{"formula": "SrRhGa", "sg": "Pnma", "xc": "DFT-r2SCAN", "spectral width of the hyperbolic regime [eV]": 0.00, "mean interband ε″ (800–2500 nm)": 32}
{"formula": "LaNiCuGa", "sg": "R3m", "xc": "DFT-r2SCAN", "spectral width of the hyperbolic regime [eV]": 0.00, "mean interband ε″ (800–2500 nm)": 34}
{"formula": "YNiPdSi₂", "sg": "I4̄m2", "xc": "DFT-r2SCAN", "spectral width of the hyperbolic regime [eV]": 0.00, "mean interband ε″ (800–2500 nm)": 28}
{"formula": "LaNi5P2", "sg": "Immm", "xc": "DFT-r2SCAN", "spectral width of the hyperbolic regime [eV]": 0.00, "mean interband ε″ (800–2500 nm)": 34}
{"formula": "Y₃Rh₂AuZn₃", "sg": "P6̄2m", "xc": "DFT-r2SCAN", "spectral width of the hyperbolic regime [eV]": 0.00, "mean interband ε″ (800–2500 nm)": 49}
{"formula": "La₂Ir₃CuGa₄", "sg": "P4̄m2", "xc": "DFT-r2SCAN", "spectral width of the hyperbolic regime [eV]": 0.00, "mean interband ε″ (800–2500 nm)": 36}
{"formula": "Y3Ni2Zn9", "sg": "Immm", "xc": "DFT-r2SCAN", "spectral width of the hyperbolic regime [eV]": 0.00, "mean interband ε″ (800–2500 nm)": 47}
{"formula": "YPt₃O₆", "sg": "Cmmm", "xc": "DFT-r2SCAN", "spectral width of the hyperbolic regime [eV]": 0.42, "mean interband ε″ (800–2500 nm)": 2.7}